formula & space group & system & functional & result \\
\hline
RhGeTe3 & #148 & T = 600 K & r²SCAN+rVV10 & upper cut-off frequency enclosing 50% of the integrated spectral thermal conductivity κ(ω) for 100 nm grains 40 cm⁻¹; upper cut-off frequency enclosing 90% of the integrated spectral thermal conductivity κ(ω) for 100 nm grains 79 cm⁻¹ \\
HgAuLa2Si2 & #187 & - & SevenNet-0 (machine-learned potential) & K0 73 GPa \\
Au3Ta2Ti4C3 & #15 & - & DFT-r2SCAN & shortest Ti–C distance 2.12 angstrom; shortest Ta–C distance 2.13 angstrom; shortest Ti–Au distance 2.86 angstrom \\
Cu3MgO6H6Cl2 & #164 & T = 300 K & r²SCAN+rVV10 & lattice component of thermal conductivity (κl) 4.8 W/m-K; lattice thermal conductivity κ_pure of isotopically pure material 4.9 W/m-K; lattice thermal conductivity at a grain size of 100 nm 3.4 W/m-K; phonon thermal diffusivity Dph 2.0 mm²/s; isochoric heat capacity per unit volume 2.43 MJ/(m³ K) \\
Al2PtIr2FeTi2 & #115 & - & optB88-vdW & electronic density of states near the Fermi level (within about 0.2 eV) 0.422 states/eV per atom; spin polarization ratio near the Fermi energy -2.41 %; maximum atom-resolved spin moment 0.562 Bohr magnetons \\
stannite-type copper cadmium tin sulfide & - & uniaxial [100] strain of -1% & DFT-HSE06 & mean atomic volume 21.5 Å3/atom \\
Ta4BS5 & #12 & - & DFT-r2SCAN & density of states at the Fermi energy including spin-orbit interaction 0.21 per eV per atom; cohesive energy with SOC 6.24 eV per atom \\
LuTaO4 (lutetium tantalate) & #88 & H interstitial defect & r²SCAN with HSE06 band edges & charge-state transition level (1+/1−) referenced to the VBM 4.02 eV; charge-state transition level (1+/1−) under the CBM 1.99 eV \\
Ni5Mg7Ca & #44 & - & DFT-r2SCAN & spectral width of the hyperbolic regime 0.00 eV; average interband ε₂ between 800 and 2500 nm 37 \\
Ba4Al3TiO20P4F4 & #2 & - & DFT-r2SCAN & Ba 5p electron count per atom (filled states) 5.9; normalized first moment of the occupied Ba 5p projected density of states about EF -10.21 eV; Al 3p electron count per atom (filled states) 0.6; normalized first moment of the occupied Al 3p projected density of states about EF -4.97 eV; Ti 3d electron count per atom (filled states) 1.9; normalized first moment of the occupied Ti 3d projected density of states about EF -3.50 eV \\
C6H16N2O6 & #4 & - & r²SCAN+rVV10 & K0 22 GPa \\
CuMgLaSi2 & #119 & - & DFT-r2SCAN & La 5d electron count per atom (filled states) 2.4; normalized first moment of the occupied La 5d projected density of states about EF -2.89 eV; La 4f electron count per atom (filled states) 0.2; normalized first moment of the occupied La 4f projected density of states about EF -1.87 eV; Cu 3d electron count per atom (filled states) 9.7; normalized first moment of the occupied Cu 3d projected density of states about EF -3.56 eV \\
Sn2ZnHgAs4 & #82 & at the lattice parameters of HgZnSn2Sb4 & DFT-PBEsol & lowest zone-center optical phonon frequency (negative if imaginary) 37.72 cm⁻¹ \\
quartz (silica) & #154 & H interstitial defect & r²SCAN with HSE06 band edges & no-phonon line energy for hole trapping by the defect in charge state -1 4.77 eV; structural relaxation energy after a defect of charge -1 captures a hole 2.39 eV; average phonon energy ⟨ħω⟩ for hole trapping at a defect of charge -1 80 meV; Huang–Rhys factor (lower bound) for hole capture in the -1 charge state 29.8; classical barrier for nonradiative hole capture in charge state -1 0.60 eV; luminescence band maximum for radiative capture of a hole by the defect with charge -1 2.38 eV \\
HfTi2Ru3 & P4/mmm & - & DFT-r2SCAN & calculated band gap 0.00 eV \\
CsMnBiCl6 & P312 & (11-20) surface, 3.4 Å film & HISS & surface electron affinity χ 3.72 eV \\